Crystal & Symmetry & System & Functional & Remark & Result \\
\hline
Sc2BaSi3O10 & P2_1/m, #11 & aluminum-on-silicon substitution, reduced coordinates (0.43, 0.25, 0.01), position 2e & r2SCAN with HSE06 band edges & further charges may be stable & acceptor ionization energy (-1/0) 1.30 eV; (-1/0) acceptor level below the conduction band 5.54 eV \\
TaRbTe3 & P6_3/mmc, #194 & - & r2SCAN+rVV10 & - & resistivity–mean free path product along the worst axis 79.1 ×10⁻¹⁶ Ω m² \\
Ba7Ti2Ta4O21 & R-3m & - & r2SCAN meta-GGA & - & position of the strongest Raman peak 734 1/cm; area percentage of the strongest Raman peak 40; Raman scattering efficiency S of the strongest mode 600 ×10⁻⁹ per cm per sr; Raman efficiency summed over all modes 1500 ×10⁻⁹ per cm per sr; mean optical dielectric constant 4.57 \\
amorphous Hf0.9Lu0.1O1.95 on GaN & - & - & dielectric-dependent PBE0 & a learned potential made the glass & calculated dielectric film band gap (E_g) 6.19 eV \\